Simulation summary

r²SCAN+rVV10 run on In3La2Ca (P-3m1) finished: volume of the conventional unit cell (Z = 2) = 356.8 Å³